{"formula": "CaVO3", "sg": "Cmcm", "xc": "r2SCAN", "conventional cell volume [Å³]": 336.0, "number of formula units Z": 4}
{"formula": "Ba₅S₂Se₄Sr", "sg": "C2/m, no. 12", "xc": "MACE-MPA-0+D3(BJ) (machine-learned potential)", "volume of the unit cell (Z = 2) [Å³]": 815.3}